Formula, Space group, Method, Total spin moment per formula unit [μB]
HfTi3N4, "Cmmm, No. 65", LDA, 0.00